DFT results

[r2SCAN+rVV10 with HSE06 band edges] CuCl(110) [F-43m]/Sr3V2O8(01-12) [R-3m] junction: valence offset (film less substrate) = 2.94 eV, conduction offset (film less substrate) = 0.0680 eV